First-principles data

Calculations on KBPO4F (space group Cc) with DFT-r2SCAN yield a ν of the strongest IR band of 1001 cm⁻¹, an integrated IR intensity (strongest peak) of 1009 km/mol, a total IR intensity of 5377 km/mol and a highest LO frequency of the IR-active modes of 1300 cm⁻¹.
Calculations on olivine-type ErNaGeO4 with DFT-r2SCAN yield a ν of the strongest IR band of 649 cm⁻¹, an integrated IR intensity (strongest peak) of 534 km/mol, a total IR intensity of 3930 km/mol and a highest LO frequency of the IR-active modes of 861 cm⁻¹.
Calculations on AlTaO4 (space group C2/m) with DFT-r2SCAN yield a ν of the strongest IR band of 493 cm⁻¹, an integrated IR intensity (strongest peak) of 1259 km/mol, a total IR intensity of 6534 km/mol and a highest LO frequency of the IR-active modes of 1054 cm⁻¹.
Calculations on cubic ZrOSe (space group P213) with DFT-r2SCAN yield a ν of the strongest IR band of 452 cm⁻¹, an integrated IR intensity (strongest peak) of 1986 km/mol, a total IR intensity of 3072 km/mol and a highest LO frequency of the IR-active modes of 571 cm⁻¹.
With DFT-r2SCAN, we obtain for orthorhombic AlYGeO5 (space group Pbam) a ν of the strongest IR band of 486 cm⁻¹, an integrated IR intensity (strongest peak) of 1180 km/mol, a total IR intensity of 6156 km/mol and a highest LO frequency of the IR-active modes of 861 cm⁻¹.
With r2SCAN and HSE06, we obtain for CuAlCr4Se8 (space group F-43m) a ν of the strongest IR band of 338 cm⁻¹, an integrated IR intensity (strongest peak) of 1351 km/mol, a total IR intensity of 2699 km/mol and a highest LO frequency of the IR-active modes of 353 cm⁻¹.
With r2SCAN+rVV10 and r2SCAN, we obtain for orthorhombic CuLaBaTe2Se (space group Cmcm) a ν of the strongest IR band of 123 cm⁻¹, an integrated IR intensity (strongest peak) of 327 km/mol, a total IR intensity of 1059 km/mol and a highest LO frequency of the IR-active modes of 205 cm⁻¹.
With r2SCAN+U and HSE06, we obtain for trigonal FeNiAgF6 (space group P-31c) a ν of the strongest IR band of 376 cm⁻¹, an integrated IR intensity (strongest peak) of 1135 km/mol, a total IR intensity of 2219 km/mol and a highest LO frequency of the IR-active modes of 546 cm⁻¹.
Calculations on ilmenite AgSbO3 (space group R-3) with DFT-r2SCAN yield a ν of the strongest IR band of 536 cm⁻¹, an integrated IR intensity (strongest peak) of 816 km/mol, a total IR intensity of 2779 km/mol and a highest LO frequency of the IR-active modes of 652 cm⁻¹.
Calculations on orthorhombic FeBaN2 (space group Cmce) with r2SCAN and HSE06 yield a ν of the strongest IR band of 755 cm⁻¹, an integrated IR intensity (strongest peak) of 1205 km/mol, a total IR intensity of 3359 km/mol and a highest LO frequency of the IR-active modes of 816 cm⁻¹.
With r2SCAN and HSE06, we obtain for monoclinic Mg5CuO6 (space group C2/m) a ν of the strongest IR band of 428 cm⁻¹, an integrated IR intensity (strongest peak) of 2227 km/mol, a total IR intensity of 7219 km/mol and a highest LO frequency of the IR-active modes of 714 cm⁻¹.
With DFT-r2SCAN, we obtain for SrCu2S2 (space group Pnma) a ν of the strongest IR band of 210 cm⁻¹, an integrated IR intensity (strongest peak) of 431 km/mol, a total IR intensity of 1181 km/mol and a highest LO frequency of the IR-active modes of 289 cm⁻¹.
Calculations on orthorhombic Pt2PdCoO6 (space group Cmmm) with r2SCAN+U and HSE06 yield a ν of the strongest IR band of 617 cm⁻¹, an integrated IR intensity (strongest peak) of 1471 km/mol, a total IR intensity of 3789 km/mol and a highest LO frequency of the IR-active modes of 735 cm⁻¹.
With PBEsol+U, we obtain for trigonal PdAs2O6 (palladium metaarsenate) (space group P-31m) a ν of the strongest IR band of 530 cm⁻¹, an integrated IR intensity (strongest peak) of 3592 km/mol, a total IR intensity of 6451 km/mol and a highest LO frequency of the IR-active modes of 708 cm⁻¹.
Calculations on In2TeS4 (space group I4/m) with r2SCAN+rVV10 and r2SCAN yield a ν of the strongest IR band of 152 cm⁻¹, an integrated IR intensity (strongest peak) of 1820 km/mol, a total IR intensity of 3196 km/mol and a highest LO frequency of the IR-active modes of 323 cm⁻¹.
Calculations on cubic hafnium(IV) nitride (space group I-43d) with DFT-r2SCAN yield a ν of the strongest IR band of 319 cm⁻¹, an integrated IR intensity (strongest peak) of 9285 km/mol, a total IR intensity of 13162 km/mol and a highest LO frequency of the IR-active modes of 636 cm⁻¹.
Calculations on tetragonal Cu2BaO4 (space group I41/a) with DFT-r2SCAN yield a ν of the strongest IR band of 628 cm⁻¹, an integrated IR intensity (strongest peak) of 919 km/mol, a total IR intensity of 2714 km/mol and a highest LO frequency of the IR-active modes of 676 cm⁻¹.